Compound, Space group, Case, Method, Remark, Result
K2Ag4S3, C2/m, holes in the valence band, HSE06+SOC, -, thermoelectric power (TEP) at room temperature with doping of 1e+18 per cubic centimetre 480 μV/K; thermoelectric power (TEP) at room temperature with doping of 1e+19 per cubic centimetre 287 μV/K; thermoelectric power (TEP) at room temperature with doping of 1e+20 per cubic centimetre 121 μV/K; thermoelectric power (TEP) at room temperature with doping of 1e+21 per cubic centimetre 22 μV/K
NbVO5, Pnma, conduction electrons, r²SCAN+SOC, -, thermoelectric power (TEP) at room temperature with doping of 1e+18 per cubic centimetre -508 μV/K; thermoelectric power (TEP) at room temperature with doping of 1e+19 per cubic centimetre -313 μV/K; thermoelectric power (TEP) at room temperature with doping of 1e+20 per cubic centimetre -139 μV/K; thermoelectric power (TEP) at room temperature with doping of 1e+21 per cubic centimetre -45 μV/K
Cu3NbSeS3, R3m, conduction electrons, HSE06+SOC, -, thermoelectric power (TEP) at room temperature with doping of 1e+18 per cubic centimetre -612 μV/K; thermoelectric power (TEP) at room temperature with doping of 1e+19 per cubic centimetre -414 μV/K; thermoelectric power (TEP) at room temperature with doping of 1e+20 per cubic centimetre -222 μV/K; thermoelectric power (TEP) at room temperature with doping of 1e+21 per cubic centimetre -76 μV/K
Li2SnF6, P42/mnm, conduction electrons, r²SCAN+SOC, -, thermoelectric power (TEP) at room temperature with doping of 1e+18 per cubic centimetre -463 μV/K; thermoelectric power (TEP) at room temperature with doping of 1e+19 per cubic centimetre -269 μV/K; thermoelectric power (TEP) at room temperature with doping of 1e+20 per cubic centimetre -102 μV/K
HfPtGe, Pnma, conduction electrons, r²SCAN+SOC, "The undoped crystal's own electrons and holes change the coefficient by 10 μV/K or more up to 10²⁰ per cm³ at 300 K, up to 10²⁰ at 600 K and up to 10²¹ at 900 K, and the second set's often at heavier doping and lower temperature too. Those values hang on the overlap, and on giving electrons and holes the same relaxation time. HSE06 gives these bands no gap", thermoelectric power (TEP) at room temperature with doping of 1e+18 per cubic centimetre -18 μV/K; thermoelectric power (TEP) at room temperature with doping of 1e+19 per cubic centimetre -21 μV/K; thermoelectric power (TEP) at room temperature with doping of 1e+20 per cubic centimetre -40 μV/K; thermoelectric power (TEP) at room temperature with doping of 1e+21 per cubic centimetre -23 μV/K
La(SeO3)F, P21/m, holes in the valence band, HSE06+SOC, -, thermoelectric power (TEP) at room temperature with doping of 1e+18 per cubic centimetre 638 μV/K; thermoelectric power (TEP) at room temperature with doping of 1e+19 per cubic centimetre 441 μV/K; thermoelectric power (TEP) at room temperature with doping of 1e+20 per cubic centimetre 247 μV/K; thermoelectric power (TEP) at room temperature with doping of 1e+21 per cubic centimetre 89 μV/K
BaSi2O2N2, Pbcn, holes in the valence band, r²SCAN+SOC, -, thermoelectric power (TEP) at room temperature with doping of 1e+18 per cubic centimetre 592 μV/K; thermoelectric power (TEP) at room temperature with doping of 1e+19 per cubic centimetre 395 μV/K; thermoelectric power (TEP) at room temperature with doping of 1e+20 per cubic centimetre 207 μV/K; thermoelectric power (TEP) at room temperature with doping of 1e+21 per cubic centimetre 79 μV/K
CaBiSbO6, P-31c, holes in the valence band, r²SCAN+SOC, "The holes are so heavy that they may hop rather than move in bands, which the calculation assumes", thermoelectric power (TEP) at room temperature with doping of 1e+18 per cubic centimetre 738 μV/K; thermoelectric power (TEP) at room temperature with doping of 1e+19 per cubic centimetre 540 μV/K; thermoelectric power (TEP) at room temperature with doping of 1e+20 per cubic centimetre 343 μV/K; thermoelectric power (TEP) at room temperature with doping of 1e+21 per cubic centimetre 160 μV/K
half-Heusler ErNiSb, F-43m, conduction electrons, DFT-HSE06, -, thermoelectric power (TEP) at room temperature with doping of 1e+18 per cubic centimetre -579 μV/K; thermoelectric power (TEP) at room temperature with doping of 1e+19 per cubic centimetre -381 μV/K; thermoelectric power (TEP) at room temperature with doping of 1e+20 per cubic centimetre -189 μV/K; thermoelectric power (TEP) at room temperature with doping of 1e+21 per cubic centimetre -48 μV/K
Hg2SeS, I-42d, holes in the valence band, r²SCAN+SOC, "The undoped crystal's own electrons and holes change the coefficient by 10 μV/K or more up to 10¹⁹ per cm³ at 300 K, up to 10²⁰ at 600 K and up to 10²⁰ at 900 K, and the second set's often at heavier doping and lower temperature too. Those values, of which some even have their sign reversed, hang on the gap, and on giving electrons and holes the same relaxation time. r2SCAN can close a real gap. HSE06 gives these bands a gap of 0.01 eV", thermoelectric power (TEP) at room temperature with doping of 1e+18 per cubic centimetre -38 μV/K; thermoelectric power (TEP) at room temperature with doping of 1e+19 per cubic centimetre 95 μV/K; thermoelectric power (TEP) at room temperature with doping of 1e+20 per cubic centimetre 162 μV/K; thermoelectric power (TEP) at room temperature with doping of 1e+21 per cubic centimetre 51 μV/K
Sr2Sb2O2Se3, C2/m, conduction electrons, HSE06+SOC, -, thermoelectric power (TEP) at room temperature with doping of 1e+18 per cubic centimetre -470 μV/K; thermoelectric power (TEP) at room temperature with doping of 1e+19 per cubic centimetre -280 μV/K; thermoelectric power (TEP) at room temperature with doping of 1e+20 per cubic centimetre -126 μV/K; thermoelectric power (TEP) at room temperature with doping of 1e+21 per cubic centimetre -35 μV/K
In2GaAlTe4, C2, holes in the valence band, HSE06+SOC, -, thermoelectric power (TEP) at room temperature with doping of 1e+18 per cubic centimetre 544 μV/K; thermoelectric power (TEP) at room temperature with doping of 1e+19 per cubic centimetre 349 μV/K; thermoelectric power (TEP) at room temperature with doping of 1e+20 per cubic centimetre 168 μV/K; thermoelectric power (TEP) at room temperature with doping of 1e+21 per cubic centimetre 44 μV/K
TeSe2, C2, holes in the valence band, HSE06+SOC, -, thermoelectric power (TEP) at room temperature with doping of 1e+18 per cubic centimetre 510 μV/K; thermoelectric power (TEP) at room temperature with doping of 1e+19 per cubic centimetre 317 μV/K; thermoelectric power (TEP) at room temperature with doping of 1e+20 per cubic centimetre 157 μV/K; thermoelectric power (TEP) at room temperature with doping of 1e+21 per cubic centimetre 47 μV/K
CdSiN2, Pna21, holes in the valence band, HSE06+SOC, -, thermoelectric power (TEP) at room temperature with doping of 1e+18 per cubic centimetre 598 μV/K; thermoelectric power (TEP) at room temperature with doping of 1e+19 per cubic centimetre 401 μV/K; thermoelectric power (TEP) at room temperature with doping of 1e+20 per cubic centimetre 212 μV/K; thermoelectric power (TEP) at room temperature with doping of 1e+21 per cubic centimetre 74 μV/K
RuPS, P21/c, holes in the valence band, HSE06+SOC, -, thermoelectric power (TEP) at room temperature with doping of 1e+18 per cubic centimetre 529 μV/K; thermoelectric power (TEP) at room temperature with doping of 1e+19 per cubic centimetre 333 μV/K; thermoelectric power (TEP) at room temperature with doping of 1e+20 per cubic centimetre 154 μV/K; thermoelectric power (TEP) at room temperature with doping of 1e+21 per cubic centimetre 72 μV/K
PbZrO3, Cm, conduction electrons, r²SCAN+SOC, -, thermoelectric power (TEP) at room temperature with doping of 1e+18 per cubic centimetre -389 μV/K; thermoelectric power (TEP) at room temperature with doping of 1e+19 per cubic centimetre -198 μV/K; thermoelectric power (TEP) at room temperature with doping of 1e+20 per cubic centimetre -60 μV/K
ZnAlPS, R3m, conduction electrons, HSE06+SOC, -, thermoelectric power (TEP) at room temperature with doping of 1e+18 per cubic centimetre -468 μV/K; thermoelectric power (TEP) at room temperature with doping of 1e+19 per cubic centimetre -274 μV/K; thermoelectric power (TEP) at room temperature with doping of 1e+20 per cubic centimetre -109 μV/K; thermoelectric power (TEP) at room temperature with doping of 1e+21 per cubic centimetre -31 μV/K
Mg3Ga2Se6, R3, holes, HSE06+SOC, -, thermoelectric power (TEP) at room temperature with doping of 1e+18 per cubic centimetre 605 μV/K; thermoelectric power (TEP) at room temperature with doping of 1e+19 per cubic centimetre 407 μV/K; thermoelectric power (TEP) at room temperature with doping of 1e+20 per cubic centimetre 213 μV/K; thermoelectric power (TEP) at room temperature with doping of 1e+21 per cubic centimetre 57 μV/K
MoP2, Cmc21, conduction electrons, HSE06+SOC, -, thermoelectric power (TEP) at room temperature with doping of 1e+18 per cubic centimetre 3 μV/K; thermoelectric power (TEP) at room temperature with doping of 1e+19 per cubic centimetre 3 μV/K; thermoelectric power (TEP) at room temperature with doping of 1e+20 per cubic centimetre 3 μV/K; thermoelectric power (TEP) at room temperature with doping of 1e+21 per cubic centimetre -11 μV/K
post-aragonite SrCO3, -, conduction electrons, HSE06+SOC, -, thermoelectric power (TEP) at room temperature with doping of 1e+18 per cubic centimetre -770 μV/K; thermoelectric power (TEP) at room temperature with doping of 1e+19 per cubic centimetre -572 μV/K; thermoelectric power (TEP) at room temperature with doping of 1e+20 per cubic centimetre -376 μV/K; thermoelectric power (TEP) at room temperature with doping of 1e+21 per cubic centimetre -189 μV/K
SnNb3S6, P6322, holes in the valence band, r²SCAN+SOC, "The undoped crystal's own electrons and holes change the coefficient by 10 μV/K or more up to 10²¹ per cm³ at 300 K, up to 10²¹ at 600 K and up to 10²¹ at 900 K, and the second set's often at heavier doping and lower temperature too. Those values hang on the overlap, and on giving electrons and holes the same relaxation time. r2SCAN can close a real gap. HSE06 gives these bands no gap", thermoelectric power (TEP) at room temperature with doping of 1e+18 per cubic centimetre 14 μV/K; thermoelectric power (TEP) at room temperature with doping of 1e+19 per cubic centimetre 14 μV/K; thermoelectric power (TEP) at room temperature with doping of 1e+20 per cubic centimetre 14 μV/K; thermoelectric power (TEP) at room temperature with doping of 1e+21 per cubic centimetre 11 μV/K
ScGe2TaO8, I-4m2, electrons, r²SCAN+SOC, -, thermoelectric power (TEP) at room temperature with doping of 1e+18 per cubic centimetre -645 μV/K; thermoelectric power (TEP) at room temperature with doping of 1e+19 per cubic centimetre -447 μV/K; thermoelectric power (TEP) at room temperature with doping of 1e+20 per cubic centimetre -255 μV/K; thermoelectric power (TEP) at room temperature with doping of 1e+21 per cubic centimetre -102 μV/K
ZnIn2Se3S, P1, conduction electrons, HSE06+SOC, -, thermoelectric power (TEP) at room temperature with doping of 1e+18 per cubic centimetre -269 μV/K; thermoelectric power (TEP) at room temperature with doping of 1e+19 per cubic centimetre -104 μV/K; thermoelectric power (TEP) at room temperature with doping of 1e+20 per cubic centimetre -28 μV/K
MgNb2O6, C2/m, electrons, HSE06+SOC, -, thermoelectric power (TEP) at room temperature with doping of 1e+18 per cubic centimetre -738 μV/K; thermoelectric power (TEP) at room temperature with doping of 1e+19 per cubic centimetre -540 μV/K; thermoelectric power (TEP) at room temperature with doping of 1e+20 per cubic centimetre -344 μV/K; thermoelectric power (TEP) at room temperature with doping of 1e+21 per cubic centimetre -160 μV/K
hP12-WB2, P63/mmc, conduction electrons, r²SCAN+SOC, "The undoped crystal's own electrons and holes change the coefficient by 10 μV/K or more up to 10²¹ per cm³ at 300 K, up to 10²¹ at 600 K and up to 10²¹ at 900 K, and the second set's often at heavier doping and lower temperature too. Those values hang on the overlap, and on giving electrons and holes the same relaxation time. r2SCAN can close a real gap", thermoelectric power (TEP) at room temperature with doping of 1e+21 per cubic centimetre -3 μV/K
Zn2Al2S5, P21, conduction electrons, r²SCAN+SOC, -, thermoelectric power (TEP) at room temperature with doping of 1e+18 per cubic centimetre -336 μV/K; thermoelectric power (TEP) at room temperature with doping of 1e+19 per cubic centimetre -155 μV/K; thermoelectric power (TEP) at room temperature with doping of 1e+20 per cubic centimetre -77 μV/K
LaF3, P63/mmc, holes in the valence band, HSE06+SOC, -, thermoelectric power (TEP) at room temperature with doping of 1e+18 per cubic centimetre 610 μV/K; thermoelectric power (TEP) at room temperature with doping of 1e+19 per cubic centimetre 412 μV/K; thermoelectric power (TEP) at room temperature with doping of 1e+20 per cubic centimetre 222 μV/K; thermoelectric power (TEP) at room temperature with doping of 1e+21 per cubic centimetre 78 μV/K
VO(PO4), P4/n, holes, r²SCAN+SOC, -, thermoelectric power (TEP) at room temperature with doping of 1e+18 per cubic centimetre 610 μV/K; thermoelectric power (TEP) at room temperature with doping of 1e+19 per cubic centimetre 413 μV/K; thermoelectric power (TEP) at room temperature with doping of 1e+20 per cubic centimetre 221 μV/K; thermoelectric power (TEP) at room temperature with doping of 1e+21 per cubic centimetre 76 μV/K
HgGa2Se2, R-3m, electrons, HSE06+SOC, -, thermoelectric power (TEP) at room temperature with doping of 1e+18 per cubic centimetre -442 μV/K; thermoelectric power (TEP) at room temperature with doping of 1e+19 per cubic centimetre -249 μV/K; thermoelectric power (TEP) at room temperature with doping of 1e+20 per cubic centimetre -96 μV/K; thermoelectric power (TEP) at room temperature with doping of 1e+21 per cubic centimetre -34 μV/K
C6H6CaCl2N2O, Pc, holes, r²SCAN+SOC, "The holes are so heavy that they may hop rather than move in bands, which the calculation assumes", thermoelectric power (TEP) at room temperature with doping of 1e+18 per cubic centimetre 740 μV/K; thermoelectric power (TEP) at room temperature with doping of 1e+19 per cubic centimetre 541 μV/K; thermoelectric power (TEP) at room temperature with doping of 1e+20 per cubic centimetre 343 μV/K; thermoelectric power (TEP) at room temperature with doping of 1e+21 per cubic centimetre 148 μV/K
α-PbF2, Pnma, conduction electrons, HSE06+SOC, -, thermoelectric power (TEP) at room temperature with doping of 1e+18 per cubic centimetre -522 μV/K; thermoelectric power (TEP) at room temperature with doping of 1e+19 per cubic centimetre -328 μV/K; thermoelectric power (TEP) at room temperature with doping of 1e+20 per cubic centimetre -170 μV/K; thermoelectric power (TEP) at room temperature with doping of 1e+21 per cubic centimetre -85 μV/K
Zn(AsF6)2, P-1, electrons, HSE06+SOC, -, thermoelectric power (TEP) at room temperature with doping of 1e+18 per cubic centimetre -456 μV/K; thermoelectric power (TEP) at room temperature with doping of 1e+19 per cubic centimetre -262 μV/K; thermoelectric power (TEP) at room temperature with doping of 1e+20 per cubic centimetre -98 μV/K; thermoelectric power (TEP) at room temperature with doping of 1e+21 per cubic centimetre -23 μV/K